DFT results

PdCd2In (F-43m) | r²SCAN | RMS Fermi velocity v$_{F}$,rms 13.42 10⁵ m/s
copper aluminum silicide (Cu$_{3}$Al$_{4}$Si$_{4}$) (Ibam) | r²SCAN | RMS Fermi velocity v$_{F}$,rms 6.76 10⁵ m/s | plasma frequency along the a axis 4.03 eV | b-axis plasma frequency 2.88 eV | c-axis plasma energy ħω_p 5.88 eV